Simulation summary

Compound	Symmetry	System	measured	Method	Remark	Result
C16H12N4O4Zn	C2/c	-	-	r2SCAN+rVV10	-	volume 9.9 Å³ per atom
Pm-3m KZnF3(110) on Pnma La2TiO5(001), fit 2	-	-	-	r2SCAN+rVV10	-	work of separation 1.14 J/m²; shortest distance across 1.95 Å; interface dipole 1.59 eV
MnNa₂KCl₆	No. 1	-	-	r2SCAN+U+rVV10	-	energy above hull 69 meV/atom; density 2.31 g/cm³
AlGaPAs	No. 25	(001) plane strained biaxially by -2%	-	LMBJ	-	computed smallest direct gap 2.217 eV
SrV2O6	Pnma	-	-	r²SCAN	-	energy above hull 0.0 meV/atom; cohesive energy 5.95 eV/atom; density 4.22 g/cm³
In₄N₃Sb	No. 6	-	-	r²SCAN	-	density of states within about 0.2 eV of the Fermi level 0.129 states/eV per atom
GaTi₃C	No. 10	-	-	r²SCAN	-	states at the Fermi level 0.56 per eV per atom
α2-Ti₃Al (0001)/orthorhombic LaYO₃ (110) junction	-	-	-	r2SCAN+rVV10	-	shortest distance across 2.01 Å; interface dipole 3.40 eV
AlCa	No. 63	-	-	r²SCAN	-	formation energy -0.26 eV per atom
AlInN₂	No. 122	uniaxial [001] strain of -1%	-	BEEF-vdW	-	volume 13.1 Å³ per atom
amorphous Ta₀.₆₉Al₀.₂₆Ga₀.₀₅O₂.₁₉	-	-	-	r2SCAN+rVV10	a learned potential made the glass; this method failed its lab check; its conductivities tend to be low	Allen-Feldman thermal conductivity (600 K) 0.818 W/(m K)
Y4Ga12Al	Im-3m	-	-	r²SCAN	-	states at the Fermi level 0.41 per eV per atom
Y₅CSe₄	No. 166	-	-	rev-vdW-DF2	-	net magnetic moment 0.00 μB per atom
GeO₂ deposited on Ge (111)	-	-	the interface of Ge with GeO2: valence band offset = 3.8 eV (Ge's edge is the higher)	r2SCAN with dielectric-dependent hybrid r2SCAN band edges	a learned potential made the glass; this method missed its lab check	hole barrier 4.94 eV; photoemission threshold 2.36 eV
InTa₃C₂	No. 194	-	-	r²SCAN	-	field gradient Vzz (In) -18.9 ×10²¹ V/m²; field gradient's asymmetry (In) 0.00; quadrupole coupling size (In) 353 MHz; highest NQR line (In) 58.8 MHz; field gradient Vzz (C) -0.13 ×10²¹ V/m²; field gradient's asymmetry (C) 0.00
SrLa3Zn2	P4/mmm	-	-	r²SCAN	-	nearest neighbours (La–Zn) 3.20 Å; nearest neighbours (Sr–Sr) 3.84 Å
cubic BiNaCs₂Cl₆	-	substitutional oxygen impurity at the chlorine site (O_{Cl}), 1/18 substitution	-	r²SCAN	-	substitution energy 2.22 eV
β-Ga₂O₃ (100)/Ni₃Sb interface	-	-	-	r2SCAN with HSE06 band edges	this method failed its lab check	electron barrier 0.89 eV; hole barrier 3.30 eV
MnCrW	No. 74	-	-	r²SCAN	With all its spins parallel, the crystal lies 4.6 meV per spin above this order in r2SCAN, which is far less than in the model. So its spins don't follow the model, and none of these values can be relied on	mean spins within spheres (Cr) 0.58 μB; mean spins within spheres (Mn) 2.04 μB
Fe₂Ca₁₁N₁₀	No. 8	for T = 600 K	-	r²SCAN	-	lattice thermal conductivity within one 100 nm grain (a) 2.1 W/(m K); lattice thermal conductivity within one 100 nm grain (b) 1.5 W/(m K); lattice thermal conductivity within one 100 nm grain (c) 1.1 W/(m K)
perovskite YScO₃ (110)/monoclinic Ta₂O₅ (100) junction	-	-	-	r2SCAN+rVV10	-	work of separation 2.05 J/m²; shortest distance across 1.98 Å; interface dipole -1.17 eV
BeSiP₂	No. 122	substitutional oxygen impurity at the phosphorus site (O_{P})	-	r2SCAN with HSE06 band edges	-	transition level above valence band (+1/0) 1.43 eV; transition level below conduction band (+1/0) 0.44 eV; transition level above valence band (0/-1) 1.55 eV; transition level below conduction band (0/-1) 0.32 eV
Sc8FeCu2	C2/m	-	-	MACE-MPA-0 (machine-learned potential)	without LO-TO splitting	highest zone-center phonon frequency 238 cm⁻¹
PrSmS3	R-3	-	-	r2SCAN+rVV10	-	formation energy -2.33 eV per atom
NiIr₂Ge₄	-	(001) surface slab, about 11 Å thick, orientation given in the ordered crystal's axes, with platinum in place of the outermost iridium	-	GGA-PBEsol	-	work function 4.83 eV
BaSbF	No. 11	-	-	r2SCAN+rVV10	-	field gradient Vzz (Ba) -1.27 ×10²¹ V/m²; field gradient's asymmetry (Ba) 0.05; quadrupole coupling size (Ba) 7.25 MHz; highest NQR line (Ba) 3.63 MHz; field gradient Vzz (Sb) -50.8 ×10²¹ V/m²; field gradient's asymmetry (Sb) 0.18
cubic AgCl (110)/cubic BP (110) junction	-	-	-	r2SCAN+rVV10	-	work of separation 1.23 J/m²; shortest distance across 1.90 Å; interface dipole -0.500 eV
NiCrTa	No. 38	-	-	r²SCAN	-	mean Bader basin volume (Ta) 15.4 Å³; mean Bader basin volume (Cr) 11.9 Å³; mean Bader basin volume (Ni) 12.9 Å³
InTi₂N MAX phase	-	-	-	HSE06	doubtful: it includes the strain energy of another functional's geometry	formation energy -1.16 eV per atom
HfSc₂MnS₆	No. 146	for T = 600 K	-	r²SCAN	-	median free path (heat carriers) 17 nm; median speed (heat carriers) 2.6 km/s; median lifetime (heat carriers) 5.7 ps
PmMo₃B₄O₁₂	No. 155	-	-	r2SCAN+U	4f levels left out	energy above hull 32 meV/atom; density 4.97 g/cm³; net moment without 4f moments 0.00 μB per formula unit
C₁₀H₈MnN₆O₄S₂	No. 2	-	-	r2SCAN+rVV10 shifted to the HSE06 gap	-	computed onset above band gap 0.07 eV; onset of direct absorption at 10 per μm 2.13 eV; efficiency of an ideal solar cell 0.5 μm thick by direct absorption 20.0 %